First-principles data

| Crystal | Symmetry | Theory | Result |
|---|---|---|---|
| Zn4CaS4Se | #160 | GGA-PBEsol | unit cell volume (hexagonal axes, 30 atoms) 650.5 Å³; volume per atom 21.68 Å³ |
| MgSiO3 post-perovskite | Cmcm | rev-vdW-DF2 | unit cell volume (Z = 4) 165.2 Å³ |
| Ir3PtRh4 | R-3m | HSE06 | unit-cell volume (hexagonal axes, 24 atoms) 332.6 Å³ |
| TaAgF6 | #132 | r²SCAN | volume of the unit cell (Z = 2) 235.2 Å³ |